First-principles data

r2SCAN+rVV10 predicts that Zr₃SnO₈ (R3̄) has a unit cell volume (hexagonal axes) of 414.8 Å³ and a number of formula units Z of 3.
r²SCAN gives SrLa₄Ni₆In₁₁ (Cmmm) a unit cell volume (44 atoms) of 971.5 Å³.
GGA-PBE predicts that Sc2SbP (P4/mmm) has a unit cell volume of 88.96 Å³, a number of atoms in the cell of 4 and a volume per atom of 22.24 Å³.
GGA-PBEsol gives CsRbMg₂P₂ (P4mm) a unit cell volume (6 atoms) of 163.6 Å³ and a volume per atom of 27.26 Å³.
GGA-PBEsol predicts that PdNiSi₂ (P2₁/m) has a unit cell volume (Z = 2) of 105.8 Å³ and a volume per atom of 13.23 Å³.
GGA-PBEsol predicts that Co₂PdSi₂ (P3m1) has a unit cell volume of 132.4 Å³, a number of formula units Z of 2 and a volume per atom of 13.24 Å³.
MACE-MPA-0 (machine-learned potential) predicts that AuBiOSe (Cmme) has a unit cell volume (Z = 4) of 323.3 Å³.
mBEEF predicts that NbCr2C2 (R-3m) has a unit cell volume (hexagonal axes, Z = 3) of 155.0 Å³.
optPBE-vdW predicts that AuCu₅Al₂ (I4/mmm) has a unit cell volume (Z = 2) of 217.7 Å³.
r²SCAN gives HfZrCo₂Al₈Sb₄ (I4/mmm) a unit cell volume of 645.4 Å³ and a number of atoms in the cell of 32.
r²SCAN predicts that CsLiP2O6 (P1) has a unit cell volume of 158.1 Å³ and a number of formula units Z of 1.
r²SCAN gives V₄AlGeC₂ (P6̄m2) a unit cell volume (8 atoms) of 94.24 Å³.